When B2 CoGa (space group Pm-3m) (at 3 GPa) is calculated with PET-OMAD-S (machine-learned potential), the mean linear thermal expansivity at 300 K is 11.73 ppm/K, the Grüneisen γ(300 K) is 2.030, the Cp at 300 K is 47.10 J/(mol K) and the entropy at 298.15 K is 56.78 J/(mol K).